Computed values

| Formula | Symmetry | System | Method | N_unpaired (excluding 4f, q = +2) | N_unpaired (excluding 4f, q = +1) | N_unpaired (excluding 4f, q = 0) | N_unpaired (excluding 4f, q = -1) |
|---|---|---|---|---|---|---|---|
| BaAgTeF | P4/nmm | Dy atom occupying an Ag lattice site | r2SCAN+rVV10 with HSE06 band edges | 0.00 | 1 | 0.00 | 1 |